When skutterudite NiAs₃ is calculated with r²SCAN, the net spin moment is 0.00 μB per atom.

When ScGe2TaO6 [Fm-3m] is calculated with PBE (remark: doubtful), the direction-averaged hole mass mh (harmonic mean) is 1.540 m0.

When 1T-HfS₂ is calculated with rev-vdW-DF2, the calculated direct gap Eg,dir is 1.787 eV.

When AgAuSe₂ [#14] is calculated with HSE06, the net spin moment is 0.00 μB per atom.